Simulation summary

Task: estimate the PET-MAD-S 1.6 (machine-learned potential) result for Pb4GeTe5 (I4).
Answer: conventional cell volume (20 atoms) 677.0 Å³

Task: estimate the DFT-r2SCAN result for BaLaPd4 (F-43m, No. 216).
Answer: cell volume 494.4 Å³ and number of atoms in the cell 24

Q: What does r²SCAN+rVV10 give for Hg3BeTe4 (P-43m)?
A: The volume of the conventional unit cell is 250.1 Å³ and the number of atoms in the cell is 8.

Task: estimate the mBEEF result for VPd2Cu (P4/mmm, No. 123).
Answer: unit cell volume 53.57 Å³, number of atoms in the cell 4 and volume per atom 13.39 Å³

Task: estimate the mBEEF result for AlGa2NAs2 (Imm2, No. 44).
Answer: cell volume V (Z = 2) 216.6 Å³

Q: What does DFT-PBEsol give for L11 PtCu (R-3m)?
A: The unit cell volume (hexagonal axes) is 80.42 Å³, the number of formula units Z is 3 and the volume per atom is 13.40 Å³.

Q: What does DFT-r2SCAN give for Y6C3Te2 (C2/m, No. 12)?
A: The unit cell volume is 516.8 Å³, the number of formula units Z is 2 and the volume per atom is 23.49 Å³.

Q: What does optB88-vdW give for VWGe4 (C2/m)?
A: The conventional cell volume is 188.0 Å³, the number of atoms in the cell is 12 and the volume per atom is 15.67 Å³.

Q: What does GFN1-xTB (tight binding) give for ST12 germanium?
A: The unit cell volume is 268.4 Å³, the number of atoms in the cell is 12 and the volume per atom is 22.37 Å³.

Task: estimate the DFT-PBE result for tetragonal potassium hexabromostannate (P4/mnc, No. 128).
Answer: cell volume V 639.2 Å³ and number of formula units Z 2

Task: estimate the r²SCAN+rVV10 result for Y2Sc2BiSb (I4mm, No. 107).
Answer: conventional cell volume 315.0 Å³ and number of formula units Z 2

Task: estimate the r²SCAN+rVV10 result for BaAgSb (P4/nmm, No. 129).
Answer: volume of the unit cell (6 atoms) 184.9 Å³ and volume per atom 30.82 Å³

Task: estimate the DFT-PBE result for Ba3Ta2Se9 (P21/c).
Answer: unit-cell volume (Z = 4) 1666 Å³

Q: What does r²SCAN+rVV10 give for ordered AlP0.75As0.25 (Amm2, No. 38)?
A: The unit cell volume is 335.1 Å³ and the number of atoms in the cell is 16.

Task: estimate the DFT-r2SCAN result for ordered Hf0.5Zr0.5O2 (C2/m, No. 12).
Answer: unit-cell volume (24 atoms) 340.3 Å³ and volume per atom 14.18 Å³

Q: What does DFT-r2SCAN give for KNi4P2 (R-3m, No. 166)?
A: The unit cell volume (hexagonal axes, 21 atoms) is 319.6 Å³ and the volume per atom is 15.22 Å³.